Simulation summary

SmAgAs2 (space group Pnma) was studied in DFT-r2SCAN, where its band centre from the Fermi level (filled shells, As 4p) equals -2.84 eV.
monoclinic In<sub>2</sub>SnBi<sub>3</sub> intermetallic (space group #11) was studied in r²SCAN+rVV10, where its band centre from the Fermi level (filled shells, Sn 5p) equals -2.94 eV, its electrons per atom (filled shells, Bi 6s) equals 1.8, its band centre from the Fermi level (filled shells, Bi 6s) equals -10.82 eV, its electrons per atom (filled shells, Bi 6p) equals 3.1 and its band centre from the Fermi level (filled shells, Bi 6p) equals -2.76 eV.
Within r²SCAN+rVV10, rhombohedral tin bismuth arsenide (Sn<sub>2</sub>BiAs) (space group #166) is found to have a band centre from the Fermi level (filled shells, Bi 6p) of -2.75 eV, an electrons per atom (filled shells, As 4s) of 1.7, a band centre from the Fermi level (filled shells, As 4s) of -10.85 eV, an electrons per atom (filled shells, As 4p) of 3.5 and a band centre from the Fermi level (filled shells, As 4p) of -3.37 eV.
Within DFT-r2SCAN, monoclinic Y<sub>4</sub>SiPS<sub>2</sub> (space group #10) is found to have a band centre from the Fermi level (filled shells, S 3p) of -4.90 eV.
rhombohedral thallium mercury sulfide (Tl<sub>8</sub>HgS<sub>4</sub>) (space group #166) was studied in r²SCAN+rVV10, where its band centre from the Fermi level (filled shells, S 3p) equals -3.02 eV.
monoclinic NiSbSe<sub>4</sub> (space group #10) was studied in r²SCAN+rVV10, where its band centre from the Fermi level (filled shells, Se 4p) equals -3.27 eV.